First-principles data

Q: What does DFT-r2SCAN give for TiMn$_{3}$Na$_{4}$Se$_{8}$ (space group R$\bar{3}$m, #166)?
A: The energy above the hull (EAH) is 2 meV per atom, the E$_{coh}$ per atom is 3.56 eV per atom, the Fermi-level density of states is 0.34 per eV per atom, the bare Sommerfeld coefficient is 12.8 mJ/(mol K²) and the volumetric mass density is 4.51 g/cm³.